Calculated properties

compound & functional & unit-cell volume [Å³] & number of atoms in the cell & volume per atom [Å³] \\
\hline
alpha-MgH$_2$ & AM05 & 61.14 & 6 & 10.19 \\